Calculated properties

crystal, symmetry, case, functional, remark, result
BaGeSi3O9, P-6c2, holes, r2SCAN + spin-orbit coupling, -, 300 K Seebeck coefficient when doped to 1e+18 carriers per cubic centimeter 696 μV K⁻¹; 300 K Seebeck coefficient when doped to 1e+19 carriers per cubic centimeter 497 μV K⁻¹; 300 K Seebeck coefficient when doped to 1e+20 carriers per cubic centimeter 299 μV K⁻¹; 300 K Seebeck coefficient when doped to 1e+21 carriers per cubic centimeter 107 μV K⁻¹
walstromite (BaCa2Si3O9), -, valence-band holes, r2SCAN + spin-orbit coupling, -, 300 K Seebeck coefficient when doped to 1e+18 carriers per cubic centimeter 732 μV K⁻¹; 300 K Seebeck coefficient when doped to 1e+19 carriers per cubic centimeter 533 μV K⁻¹; 300 K Seebeck coefficient when doped to 1e+20 carriers per cubic centimeter 333 μV K⁻¹; 300 K Seebeck coefficient when doped to 1e+21 carriers per cubic centimeter 122 μV K⁻¹
orthorhombic Ta2NbO7F, Cmmm, conduction electrons, HSE06 + spin-orbit coupling, -, 300 K Seebeck coefficient when doped to 1e+18 carriers per cubic centimeter -456 μV K⁻¹; 300 K Seebeck coefficient when doped to 1e+19 carriers per cubic centimeter -266 μV K⁻¹; 300 K Seebeck coefficient when doped to 1e+20 carriers per cubic centimeter -130 μV K⁻¹; 300 K Seebeck coefficient when doped to 1e+21 carriers per cubic centimeter -30 μV K⁻¹
cubic ZnIr2S4, Fd-3m, conduction electrons, r2SCAN + spin-orbit coupling, "The undoped crystal's own electrons and holes change the coefficient by 10 μV/K or more up to 10¹⁸ per cm³ at 900 K, and the second set's often at heavier doping and lower temperature too. Those values hang on the gap, and on giving electrons and holes the same relaxation time. r2SCAN usually makes a gap too narrow. HSE06 gives these bands a gap of 2.13 eV", 300 K Seebeck coefficient when doped to 1e+18 carriers per cubic centimeter -577 μV K⁻¹; 300 K Seebeck coefficient when doped to 1e+19 carriers per cubic centimeter -380 μV K⁻¹; 300 K Seebeck coefficient when doped to 1e+20 carriers per cubic centimeter -196 μV K⁻¹; 300 K Seebeck coefficient when doped to 1e+21 carriers per cubic centimeter -79 μV K⁻¹
trigonal CaMg2P2, P-3m1, valence-band holes, HSE06 + spin-orbit coupling, -, 300 K Seebeck coefficient when doped to 1e+18 carriers per cubic centimeter 427 μV K⁻¹; 300 K Seebeck coefficient when doped to 1e+19 carriers per cubic centimeter 237 μV K⁻¹; 300 K Seebeck coefficient when doped to 1e+20 carriers per cubic centimeter 100 μV K⁻¹; 300 K Seebeck coefficient when doped to 1e+21 carriers per cubic centimeter 47 μV K⁻¹
zavaritskite (bismuth oxyfluoride), P4/nmm, conduction electrons, r2SCAN + spin-orbit coupling, -, 300 K Seebeck coefficient when doped to 1e+18 carriers per cubic centimeter -442 μV K⁻¹; 300 K Seebeck coefficient when doped to 1e+19 carriers per cubic centimeter -248 μV K⁻¹; 300 K Seebeck coefficient when doped to 1e+20 carriers per cubic centimeter -89 μV K⁻¹; 300 K Seebeck coefficient when doped to 1e+21 carriers per cubic centimeter -21 μV K⁻¹
rhombohedral potassium bismuth sulfide, R-3m, valence-band holes, r2SCAN + spin-orbit coupling, "The undoped crystal's own electrons and holes change the coefficient by 10 μV/K or more up to 10¹⁸ per cm³ at 900 K, and the second set's often at heavier doping and lower temperature too. Those values hang on the gap, and on giving electrons and holes the same relaxation time. r2SCAN usually makes a gap too narrow. HSE06 gives these bands a gap of 1.54 eV", 300 K Seebeck coefficient when doped to 1e+18 carriers per cubic centimeter 795 μV K⁻¹; 300 K Seebeck coefficient when doped to 1e+19 carriers per cubic centimeter 597 μV K⁻¹; 300 K Seebeck coefficient when doped to 1e+20 carriers per cubic centimeter 399 μV K⁻¹; 300 K Seebeck coefficient when doped to 1e+21 carriers per cubic centimeter 202 μV K⁻¹
BiRhSe, P213, electrons, r2SCAN + spin-orbit coupling, "The undoped crystal's own electrons and holes change the coefficient by 10 μV/K or more up to 10¹⁸ per cm³ at 300 K, up to 10²⁰ at 600 K and up to 10²⁰ at 900 K, and the second set's often at heavier doping and lower temperature too. Those values, of which some even have their sign reversed, hang on the gap, and on giving electrons and holes the same relaxation time. r2SCAN usually makes a gap too narrow. HSE06 gives these bands a gap of 0.54 eV", 300 K Seebeck coefficient when doped to 1e+18 carriers per cubic centimeter -577 μV K⁻¹; 300 K Seebeck coefficient when doped to 1e+19 carriers per cubic centimeter -428 μV K⁻¹; 300 K Seebeck coefficient when doped to 1e+20 carriers per cubic centimeter -239 μV K⁻¹; 300 K Seebeck coefficient when doped to 1e+21 carriers per cubic centimeter -85 μV K⁻¹
tetragonal Mg2NF, I4_1/amd, valence-band holes, r2SCAN + spin-orbit coupling, -, 300 K Seebeck coefficient when doped to 1e+18 carriers per cubic centimeter 709 μV K⁻¹; 300 K Seebeck coefficient when doped to 1e+19 carriers per cubic centimeter 510 μV K⁻¹; 300 K Seebeck coefficient when doped to 1e+20 carriers per cubic centimeter 313 μV K⁻¹; 300 K Seebeck coefficient when doped to 1e+21 carriers per cubic centimeter 123 μV K⁻¹
monoclinic Ca5Ge2N6, C2/c, conduction electrons, r2SCAN + spin-orbit coupling, -, 300 K Seebeck coefficient when doped to 1e+18 carriers per cubic centimeter -349 μV K⁻¹; 300 K Seebeck coefficient when doped to 1e+19 carriers per cubic centimeter -165 μV K⁻¹; 300 K Seebeck coefficient when doped to 1e+20 carriers per cubic centimeter -48 μV K⁻¹
rock-salt BaO, Fm-3m, holes, r2SCAN + spin-orbit coupling, -, 300 K Seebeck coefficient when doped to 1e+18 carriers per cubic centimeter 657 μV K⁻¹; 300 K Seebeck coefficient when doped to 1e+19 carriers per cubic centimeter 459 μV K⁻¹; 300 K Seebeck coefficient when doped to 1e+20 carriers per cubic centimeter 267 μV K⁻¹; 300 K Seebeck coefficient when doped to 1e+21 carriers per cubic centimeter 109 μV K⁻¹
bulk Janus 3R-molybdenum sulfide selenide, -, conduction electrons, HSE06 + spin-orbit coupling, -, 300 K Seebeck coefficient when doped to 1e+18 carriers per cubic centimeter -615 μV K⁻¹; 300 K Seebeck coefficient when doped to 1e+19 carriers per cubic centimeter -419 μV K⁻¹; 300 K Seebeck coefficient when doped to 1e+20 carriers per cubic centimeter -236 μV K⁻¹; 300 K Seebeck coefficient when doped to 1e+21 carriers per cubic centimeter -83 μV K⁻¹
C14 HfAl2, P63/mmc, holes, HSE06 + spin-orbit coupling, -, 300 K Seebeck coefficient when doped to 1e+18 carriers per cubic centimeter -9 μV K⁻¹; 300 K Seebeck coefficient when doped to 1e+19 carriers per cubic centimeter -9 μV K⁻¹; 300 K Seebeck coefficient when doped to 1e+21 carriers per cubic centimeter 38 μV K⁻¹
antiperovskite Sr3SnO, Pm-3m, electrons, HSE06 + spin-orbit coupling, -, 300 K Seebeck coefficient when doped to 1e+18 carriers per cubic centimeter -76 μV K⁻¹; 300 K Seebeck coefficient when doped to 1e+19 carriers per cubic centimeter -98 μV K⁻¹; 300 K Seebeck coefficient when doped to 1e+20 carriers per cubic centimeter -46 μV K⁻¹
rhombohedral magnesium orthotellurate, R-3, valence-band holes, HSE06 + spin-orbit coupling, "The holes are so heavy that they may hop rather than move in bands, which the calculation assumes", 300 K Seebeck coefficient when doped to 1e+18 carriers per cubic centimeter 774 μV K⁻¹; 300 K Seebeck coefficient when doped to 1e+19 carriers per cubic centimeter 576 μV K⁻¹; 300 K Seebeck coefficient when doped to 1e+20 carriers per cubic centimeter 378 μV K⁻¹; 300 K Seebeck coefficient when doped to 1e+21 carriers per cubic centimeter 183 μV K⁻¹
AlGeS, R-3m, holes, HSE06 + spin-orbit coupling, -, 300 K Seebeck coefficient when doped to 1e+18 carriers per cubic centimeter 397 μV K⁻¹; 300 K Seebeck coefficient when doped to 1e+19 carriers per cubic centimeter 202 μV K⁻¹; 300 K Seebeck coefficient when doped to 1e+20 carriers per cubic centimeter 54 μV K⁻¹